- NiAs-type magnesium selenide, +3% biaxial strain in the (0001) plane, other dimensions held: WC energy relative to the unstrained cell 16.89 meV/atom, mean in-plane stress, positive in tension 4.215 GPa